Cu₂InAlSe₂S₂ (space group P1) was studied in r2SCAN, where its vibrational contribution to the entropy at 50 K equals 35.2 J/(mol K), its vibrational contribution to the entropy at 100 K equals 96.0 J/(mol K), its vibrational contribution to the entropy at 200 K equals 195.2 J/(mol K), its vibrational contribution to the entropy at 298 K equals 265.6 J/(mol K), its vibrational contribution to the entropy at 600 K equals 398.4 J/(mol K) and its vibrational contribution to the entropy at 1000 K equals 499.2 J/(mol K).

NiSeS (space group P2₁3) was studied in r2SCAN, where its vibrational contribution to the entropy at 50 K equals 5.1 J/(mol K), its vibrational contribution to the entropy at 100 K equals 23.7 J/(mol K), its vibrational contribution to the entropy at 200 K equals 60.0 J/(mol K), its vibrational contribution to the entropy at 298 K equals 86.4 J/(mol K), its vibrational contribution to the entropy at 600 K equals 136.2 J/(mol K) and its vibrational contribution to the entropy at 1000 K equals 173.7 J/(mol K).

Rb5LiNiSi2O8 (space group C2/c) was studied in r2SCAN+U, where its vibrational contribution to the entropy at 50 K equals 70 J/(mol K), its vibrational contribution to the entropy at 100 K equals 173 J/(mol K), its vibrational contribution to the entropy at 200 K equals 332 J/(mol K), its vibrational contribution to the entropy at 298 K equals 452 J/(mol K), its vibrational contribution to the entropy at 600 K equals 704 J/(mol K) and its vibrational contribution to the entropy at 1000 K equals 908 J/(mol K).

K4P2S6·4H2O (space group P21/c) was studied in r2SCAN, where its vibrational contribution to the entropy at 50 K equals 67 J/(mol K), its vibrational contribution to the entropy at 100 K equals 192 J/(mol K), its vibrational contribution to the entropy at 200 K equals 398 J/(mol K), its vibrational contribution to the entropy at 298 K equals 552 J/(mol K), its vibrational contribution to the entropy at 600 K equals 866 J/(mol K) and its vibrational contribution to the entropy at 1000 K equals 1123 J/(mol K).

Within r2SCAN, BaMg₂Hf₂O₇ (space group I4/mmm) is found to have a vibrational contribution to the entropy at 50 K of 17 J/(mol K), a vibrational contribution to the entropy at 100 K of 65 J/(mol K), a vibrational contribution to the entropy at 200 K of 167 J/(mol K), a vibrational contribution to the entropy at 298 K of 253 J/(mol K), a vibrational contribution to the entropy at 600 K of 437 J/(mol K) and a vibrational contribution to the entropy at 1000 K of 584 J/(mol K).

LuBi2O4Br (space group P4/mmm) was studied in r2SCAN, where its vibrational contribution to the entropy at 50 K equals 29.6 J/(mol K), its vibrational contribution to the entropy at 100 K equals 81.6 J/(mol K), its vibrational contribution to the entropy at 200 K equals 166.4 J/(mol K), its vibrational contribution to the entropy at 298 K equals 230.4 J/(mol K), its vibrational contribution to the entropy at 600 K equals 357.6 J/(mol K) and its vibrational contribution to the entropy at 1000 K equals 456.8 J/(mol K).

Within r2SCAN, YZnPO (space group R3̄m) is found to have a vibrational contribution to the entropy at 50 K of 7.2 J/(mol K), a vibrational contribution to the entropy at 100 K of 28.4 J/(mol K), a vibrational contribution to the entropy at 200 K of 70.4 J/(mol K), a vibrational contribution to the entropy at 298 K of 103.2 J/(mol K), a vibrational contribution to the entropy at 600 K of 167.6 J/(mol K) and a vibrational contribution to the entropy at 1000 K of 217.6 J/(mol K).

Within r2SCAN+U, CrSnAsO6 (space group P42nm) is found to have a vibrational contribution to the entropy at 50 K of 3.6 J/(mol K), a vibrational contribution to the entropy at 100 K of 22.5 J/(mol K), a vibrational contribution to the entropy at 200 K of 77.4 J/(mol K), a vibrational contribution to the entropy at 298 K of 132.3 J/(mol K), a vibrational contribution to the entropy at 600 K of 260.1 J/(mol K) and a vibrational contribution to the entropy at 1000 K of 367.2 J/(mol K).

Within r2SCAN+U, Ba3Co3(TeO6)(PO4)2 (space group P321) is found to have a vibrational contribution to the entropy at 50 K of 53 J/(mol K), a vibrational contribution to the entropy at 100 K of 161 J/(mol K), a vibrational contribution to the entropy at 200 K of 352 J/(mol K), a vibrational contribution to the entropy at 298 K of 504 J/(mol K), a vibrational contribution to the entropy at 600 K of 837 J/(mol K) and a vibrational contribution to the entropy at 1000 K of 1111 J/(mol K).

Within r2SCAN+rVV10, 6H-CdI2 (space group P-3m1) is found to have a vibrational contribution to the entropy at 50 K of 38.1 J/(mol K), a vibrational contribution to the entropy at 100 K of 78.6 J/(mol K), a vibrational contribution to the entropy at 200 K of 127.2 J/(mol K), a vibrational contribution to the entropy at 298 K of 156.3 J/(mol K), a vibrational contribution to the entropy at 600 K of 208.2 J/(mol K) and a vibrational contribution to the entropy at 1000 K of 246.3 J/(mol K). Experiment gives CdI2 (hexagonal) a standard entropy of 161.1 J/(mol K) (298 K).

Within r2SCAN, C11b FeAl₂ is found to have a vibrational contribution to the entropy at 50 K of 1.5 J/(mol K), a vibrational contribution to the entropy at 100 K of 10.2 J/(mol K), a vibrational contribution to the entropy at 200 K of 36.6 J/(mol K), a vibrational contribution to the entropy at 298 K of 59.7 J/(mol K), a vibrational contribution to the entropy at 600 K of 107.4 J/(mol K) and a vibrational contribution to the entropy at 1000 K of 144.6 J/(mol K).

Li₅TcO₆ (space group C2/m) was studied in r2SCAN, where its vibrational contribution to the entropy at 50 K equals 5 J/(mol K), its vibrational contribution to the entropy at 100 K equals 26 J/(mol K), its vibrational contribution to the entropy at 200 K equals 104 J/(mol K), its vibrational contribution to the entropy at 298 K equals 182 J/(mol K), its vibrational contribution to the entropy at 600 K equals 359 J/(mol K) and its vibrational contribution to the entropy at 1000 K equals 504 J/(mol K).

Sr4Zr3TiO12 (space group P-1) was studied in r2SCAN, where its vibrational contribution to the entropy at 50 K equals 36 J/(mol K), its vibrational contribution to the entropy at 100 K equals 128 J/(mol K), its vibrational contribution to the entropy at 200 K equals 314 J/(mol K), its vibrational contribution to the entropy at 298 K equals 464 J/(mol K), its vibrational contribution to the entropy at 600 K equals 774 J/(mol K) and its vibrational contribution to the entropy at 1000 K equals 1020 J/(mol K).

Te4O9 (space group R-3) was studied in r2SCAN+rVV10, where its vibrational contribution to the entropy at 50 K equals 23 J/(mol K), its vibrational contribution to the entropy at 100 K equals 73 J/(mol K), its vibrational contribution to the entropy at 200 K equals 177 J/(mol K), its vibrational contribution to the entropy at 298 K equals 265 J/(mol K), its vibrational contribution to the entropy at 600 K equals 459 J/(mol K) and its vibrational contribution to the entropy at 1000 K equals 616 J/(mol K).

CuIn₃Sb₂Te₂ (space group P4̄m2) was studied in r2SCAN+rVV10, where its vibrational contribution to the entropy at 50 K equals 66.4 J/(mol K), its vibrational contribution to the entropy at 100 K equals 153.6 J/(mol K), its vibrational contribution to the entropy at 200 K equals 273.6 J/(mol K), its vibrational contribution to the entropy at 298 K equals 349.6 J/(mol K), its vibrational contribution to the entropy at 600 K equals 486.4 J/(mol K) and its vibrational contribution to the entropy at 1000 K equals 588.0 J/(mol K).

Within r2SCAN, Mg₆Sn₂Ge (space group Immm) is found to have a vibrational contribution to the entropy at 50 K of 25.2 J/(mol K), a vibrational contribution to the entropy at 100 K of 90.9 J/(mol K), a vibrational contribution to the entropy at 200 K of 207.9 J/(mol K), a vibrational contribution to the entropy at 298 K of 288.9 J/(mol K), a vibrational contribution to the entropy at 600 K of 441.0 J/(mol K) and a vibrational contribution to the entropy at 1000 K of 554.4 J/(mol K).